According to r2SCAN-L, rhombohedral Al4 Co2 Cu1 Mo1 in R-3m has a unit cell volume (hexagonal axes, Z = 3) of 306.6 Å³. According to vdW-DF-C09, cubic Rh1 Sn2 in Fm-3m has a unit cell volume of 259.6 Å³ and a number of formula units Z of 4. According to PBE, orthorhombic Mn1 Ru3 in Pmmm has a unit cell volume of 53.35 Å³ and a number of formula units Z of 1. At the r2SCAN level, N1 Ti1 shows a unit cell volume of 76.24 Å³, a number of formula units Z of 4 and a volume per atom of 9.530 Å³.